First-principles data

1. LaHfNbN3 (P21/m): r2SCAN unit cell volume 159.1 Å³, number of formula units Z 2
2. cubic Laves phase LaMg2: PBEsol unit cell volume 654.7 Å³, number of formula units Z 8